Computed values

Crystal, Space group, System, Theory, Ruthenium isomer shift referenced to metallic ruthenium [mm/s], Quadrupole coupling eQV_zz at the Ru site [mm/s], Electric field gradient V_zz at Ru [×10²¹ V/m²], EFG asymmetry parameter η at the Ru site
TaFeNiRu, "Pmmm, no. 47", Mössbauer signal from 99Ru nuclei, r²SCAN, 0.03, -0.43, -5.59, 0.22
ScMnRu2C, "P4/mmm, no. 123", Mössbauer signal from 99Ru nuclei, r²SCAN, -0.27, -0.49, -6.35, 0.39
Y2RuPt, "P4/mmm, no. 123", Mössbauer signal from 99Ru nuclei, r²SCAN, -0.19, 0.19, 2.45, 0.00
BiRuSe, "P21/c, no. 14", Mössbauer signal from 99Ru nuclei, r²SCAN, -0.59, -0.45, -5.75, 0.19